{"compound": "La2Ag3AuSi4", "space_group": "C222", "method": "hybrid DFT (HSE06)", "unit cell volume [Å³]": 392.9, "number of formula units Z": 2}
{"compound": "tin", "space_group": "P63/mmc, #194", "method": "GFN1-xTB (tight binding)", "conventional cell volume [Å³]": 275.7, "number of atoms in the cell": 8, "volume per atom [Å³]": 34.46}
{"compound": "alpha-titanium", "space_group": "P63/mmc, #194", "method": "HISS", "unit cell volume (2 atoms) [Å³]": 34.17}
{"compound": "Mg6La4AgAu", "space_group": "Fmm2, #42", "method": "HSEsol", "unit-cell volume (Z = 4) [Å³]": 1260}
{"compound": "Cu2HgSiTe4", "space_group": "Aem2, #39", "method": "DFT (LDA)", "volume of the conventional unit cell [Å³]": 866.8, "number of formula units Z": 4}
{"compound": "In3Ga2As2Bi3", "space_group": "R3m, #160", "method": "PET-MAD-S 1.6+D3(BJ) (machine-learned potential)", "unit cell volume (hexagonal axes) [Å³]": 936.5, "number of atoms in the cell": 30, "volume per atom [Å³]": 31.22}
{"compound": "Rb2In2As2O", "space_group": "C2/m, #12", "method": "MACE-MPA-0 (machine-learned potential)", "unit-cell volume [Å³]": 393.9, "number of atoms in the cell": 14, "volume per atom [Å³]": 28.13}
{"compound": "Cd2HgF6", "space_group": "Immm, #71", "method": "SevenNet-l3i5 (machine-learned potential)", "unit-cell volume [Å³]": 255.2, "number of atoms in the cell": 18}
{"compound": "Na2PdPtH6", "space_group": "Fm-3m, #225", "method": "DFT (r2SCAN)", "unit cell volume (Z = 4) [Å³]": 374.0}
{"compound": "CsAgS", "space_group": "P4/nmm, #129", "method": "r²SCAN0", "cell volume V [Å³]": 167.6, "number of atoms in the cell": 6}
{"compound": "GaCu", "space_group": "P3m1", "method": "DFT (PBEsol)", "volume of the unit cell (Z = 2) [Å³]": 55.36}
{"compound": "Mg4Se2IBr3", "space_group": "Cm, #8", "method": "r²SCAN+D3(BJ)", "unit cell volume [Å³]": 503.8, "number of formula units Z": 2}